{"formula": "BiSbS3", "sg": "P21/m", "xc": "DFT-PBEsol", "unit cell volume (10 atoms) [Å³]": 246.2}
{"formula": "Ag2Pd3Sn", "sg": "C2/m", "xc": "DFT-PBEsol", "unit cell volume [Å³]": 192.1, "number of atoms in the cell": 12, "volume per atom [Å³]": 16.01}
{"formula": "Ga3BN3P", "sg": "P3m1, no. 156", "xc": "PBEsol+D3", "unit cell volume (Z = 1) [Å³]": 92.31}
{"formula": "InGa5Al3Sb3As6", "sg": "P31m", "xc": "PET-OMAD-S (machine-learned potential)", "unit cell volume [Å³]": 454.1, "number of formula units Z": 1, "volume per atom [Å³]": 25.23}
{"formula": "Nb5Ga3", "sg": "I4/mcm, no. 140", "xc": "vdW-DF3-opt2", "unit cell volume [Å³]": 534.7, "number of atoms in the cell": 32, "volume per atom [Å³]": 16.71}
{"formula": "InGa4AlP6", "sg": "P3m1, no. 156", "xc": "GFN1-xTB (tight binding)", "unit cell volume [Å³]": 273.2, "number of formula units Z": 1}
{"formula": "VFe4AlSi2", "sg": "R-3m, no. 166", "xc": "SevenNet-l3i5 (machine-learned potential)", "unit cell volume (hexagonal axes) [Å³]": 266.6, "number of atoms in the cell": 24, "volume per atom [Å³]": 11.11}
{"formula": "C16H12N2O3", "sg": "P-1", "xc": "r2SCAN+rVV10", "unit cell volume (Z = 2) [Å³]": 614.5}
{"formula": "WNbMo4", "sg": "P-3m1", "xc": "OFR2", "unit cell volume (Z = 1) [Å³]": 94.98, "volume per atom [Å³]": 15.83}
{"formula": "Hg2GeTe4", "sg": "I-4, no. 82", "xc": "DFT-PBEsol", "unit cell volume [Å³]": 445.8, "number of formula units Z": 2, "volume per atom [Å³]": 31.84}
{"formula": "BaRhBiSb", "sg": "Cmcm, no. 63", "xc": "r2SCAN+rVV10", "unit cell volume [Å³]": 450.9, "number of formula units Z": 4, "volume per atom [Å³]": 28.18}
{"formula": "LuAuS2", "sg": "Pnma", "xc": "DFT-r2SCAN", "unit cell volume [Å³]": 362.6, "number of formula units Z": 4}